Simulation summary

When Pm-3m HoMg(100)/Ia-3d Y3Al5O12(100) is calculated with r2SCAN+rVV10 with HSE06 band edges (remark: this method failed a lab check: a barrier's change between two metals on one substrate; 4f levels left out), the electron barrier is 1.03 eV and the hole barrier is 5.22 eV.

When BaNi3V2O8(OH)2 (space group R-3m, rhombohedral) is calculated with r2SCAN+U, the bulk modulus is 102 GPa.

When Si5GeSn4 (space group R3m, rhombohedral) (at 1 GPa) is calculated with MACE-MPA-0 (machine-learned potential), the lowest optical phonon at the zone centre (negative if imaginary) is 36.97 cm⁻¹.

When Zr4CON2 (space group P2/m, monoclinic) is calculated with r2SCAN meta-GGA, the plasma frequency is 5.48 eV, the rms Fermi velocity is 7.10 ×10⁵ m/s, the resistivity times mean free path is 12.3 ×10⁻¹⁶ Ω m², the lowest plasma frequency is 4.08 eV, the highest plasma frequency is 6.41 eV and the resistivity times mean free path along best axis is 9.38 ×10⁻¹⁶ Ω m².